{"compound": "TaNb5Ir2", "space_group": "P-4m2", "method": "r2SCAN", "states at the Fermi level [per eV per atom]": 0.49}